We ran PBEsol+DMFT on Ga substituting for Mn in AgMnSe2 (R3m) (1 in 7) (remark: not the ground state) and found that its largest lasting moment of a d shell in the paramagnet is 3.886 μB and its largest instantaneous moment of a d shell is 4.014 μB.

When NaFe₃(SO₄)₂(OH)₆ (No. 5) is calculated with r²SCAN+U, the net magnetic moment is 0.0 μB per atom.

We ran GGA-PBEsol on nitrogen on the oxygen site (next to 3 Ni) in Ni₃ZnO₇ (nickel zinc oxide) (No. 148) (site fraction 1/28) and found that its substitution energy is 3.3 eV.

We ran r2SCAN meta-GGA on VPd (P4/mmm) and found that its theoretical band gap is 0.0 eV.

When Ca₂SnSe₄ (calcium tin selenide) (No. 65) is calculated with r²SCAN+rVV10 shifted to the HSE06 gap, the refractive index at long wavelengths is 2.51, the electronic permittivity is 6.28, the refractive index at 589 nm is 2.69, the birefringence at long wavelengths is 0.125, the birefringence at 589 nm is 0.198 and the onset of direct absorption at 1 per μm is 1.41 eV.

When the (110) surface of V5Cr4 (I4/mmm) (6.1 Å film) is calculated with GGA-PBEsol, the surface energy is 3.2 J/m².

We ran r²SCAN with HSE06 band edges on samarium on the tin site in ordered BeSn₀.₅Ge₀.₅P₂ (No. 82) and found that its unpaired electrons outside 4f shells (charge +1) is 0.00, its unpaired electrons outside 4f shells (charge 0) is 1 and its unpaired electrons outside 4f shells (charge -1) is 0.00.

When a silver monovacancy in ordered Ba₀.₅Sr₀.₅AgTeF (No. 99) is calculated with r²SCAN with HSE06 band edges, the transition level above valence band (0/-1) is 0.07 eV and the transition level below conduction band (0/-1) is 2.22 eV.

We ran r²SCAN + spin-orbit coupling on p-type carriers in X1 phase Y₂SiO₅ and found that its highest power factor over relaxation time (300 K) is 11 ×10¹⁰ W/(m K² s), its highest power factor over relaxation time (600 K) is 11 ×10¹⁰ W/(m K² s) and its highest power factor over relaxation time (900 K) is 10 ×10¹⁰ W/(m K² s).

We ran r2SCAN meta-GGA on CuAlSeS (No. 24) and found that its formation energy is -0.9 eV per atom.

We ran r²SCAN+rVV10 on Pm-3m KZnF3(110) on Fm-3m ThO2(110) and found that its work of separation is 0.910 J/m², its shortest distance across is 2.46 Å and its interface dipole is 1.59 eV.

When barentsite (Na₇Al(CO₃)₂(HCO₃)₂F₄) is calculated with r2SCAN meta-GGA, the bulk modulus is 54 GPa.

When SrTiO3 (P21/m) is calculated with GGA-PBEsol, the lowest optical phonon at the zone centre (negative if imaginary) is 60.89 cm⁻¹.

We ran r2SCAN meta-GGA on Y₂NiIrAl intermetallic (No. 44) and found that its width of hyperbolic range is 0.00 eV and its mean interband ε2 from 800 to 2500 nm is 32.

When CrVO4-type TiPO₄ is calculated with r²SCAN+U, the electron mass (along b) is 4.0 m_e, the electron mass (along a) is 4.4 m_e and the electron mass (along c) is 6.0 m_e.

We ran r²SCAN+U+rVV10 on NiRe₂O₈ (nickel rhenium oxide) (No. 12) and found that its exfoliation energy is 23.1 meV/Å², its exfoliation energy is 58 meV/atom and its exfoliation energy without relaxing the layer is 30.0 meV/Å².

When MgPuI₆ (magnesium plutonium iodide) (No. 162) is calculated with r²SCAN+rVV10, the nearest neighbours (Mg–I) is 2.92 Å and the nearest neighbours (Pu–I) is 3.00 Å.

We ran r²SCAN+U on MgNiGeO4 (Imma) and found that its highest phonon frequency is 792 cm-1, its highest longitudinal phonon frequency at gamma is 785 cm-1, its mean phonon frequency is 406 cm-1, its Debye temperature of the mean phonon frequency is 779 K, its widest phonon gap is 111 cm-1 and its zero point energy is 75.5 meV/atom.

When a random alloy of LaV0.25Pd0.75O3 (P21/c) is calculated with r²SCAN+U (remark: The cell didn't keep the structure that is given, since it was strained by 6%, so its values are those of a distorted form), the mean lengths of the given structures bonds (V–O) is 1.89 Å and the mean lengths of the given structures bonds (Pd–O) is 2.05 Å.

When the (110) face of PrRhSi₂ (praseodymium rhodium silicide) (No. 63) (top layer Pr, then Si) is calculated with r2SCAN meta-GGA, the work function is 3.0 eV.

We ran r2SCAN meta-GGA on RbH3 (R3m) and found that its mean Bader basin volume (Rb) is 30.8 Å³ and its mean Bader basin volume (H) is 12.5 Å³.

When GdZnSn₂ intermetallic (No. 129) is calculated with GGA-PBEsol, the resistivity at 300 K is 32 μΩ cm.

When Na₃Dy₂SbTe₆ (No. 12) is calculated with HSE06 hybrid DFT (remark: 4f levels left out), the theoretical least direct gap is 2.41 eV, the theoretical band gap with spin-orbit coupling is 2.18 eV and the theoretical least direct gap with spin-orbit coupling is 2.24 eV.

We ran r²SCAN + spin-orbit coupling on p-type carriers in AgInGeS₄ (No. 82) and found that its Seebeck coefficient at 300 K (doping 1e+18 per cm³) is 713 μV/K, its Seebeck coefficient at 300 K (doping 1e+19 per cm³) is 515 μV/K, its Seebeck coefficient at 300 K (doping 1e+20 per cm³) is 320 μV/K and its Seebeck coefficient at 300 K (doping 1e+21 per cm³) is 148 μV/K.